Computed values

Calculations on NbVPd6 (P4/mmm) with r2SCAN meta-GGA yield a shear modulus G of 89.7 GPa, an E-modulus of 233 GPa, a Poisson's ratio of 0.30, a volumetric mass density of 10.8 g/cc, a bulk modulus B of 191 GPa and an A^U of 0.41. With r2SCAN meta-GGA, we obtain for NbNiB (niobium nickel boride) (Pnma) a shear modulus G of 171 GPa and an E-modulus of 423 GPa. With r2SCAN meta-GGA, we obtain for ZrPd2Zn intermetallic (Pmmn) a shear modulus G of 43 GPa and an E-modulus of 119 GPa. With r2SCAN+rVV10, we obtain for LaPdTe (lanthanum palladium telluride) (P-6m2) a shear modulus G of 38.6 GPa, an E-modulus of 101 GPa, a Poisson's ratio of 0.31, a volumetric mass density of 8.20 g/cc, a bulk modulus B of 82.7 GPa and an A^U of 0.32. With r2SCAN meta-GGA, we obtain for Sc3AlO (scandium aluminum oxide) (Pm-3m) a shear modulus G of 70 GPa and an E-modulus of 174 GPa. With r2SCAN+rVV10, we obtain for formic acid (CH2O2) (Pna21) a shear modulus G of 7.8 GPa, an E-modulus of 19.7 GPa, a Poisson's ratio of 0.26, a volumetric mass density of 1.69 g/cc, a bulk modulus B of 13.2 GPa and an A^U of 1.5. Calculations on TiCoRhZn intermetallic (F-43m) with r2SCAN meta-GGA yield a shear modulus G of 79.2 GPa, an E-modulus of 208 GPa, a Poisson's ratio of 0.31, a volumetric mass density of 8.79 g/cc, a bulk modulus B of 182 GPa and an A^U of 0.67. Calculations on La2RhPd3Al4 intermetallic (P-4m2) with r2SCAN meta-GGA yield a shear modulus G of 20.8 GPa, an E-modulus of 58.5 GPa, a Poisson's ratio of 0.41, a volumetric mass density of 6.91 g/cc, a bulk modulus B of 105 GPa and an A^U of 3.1.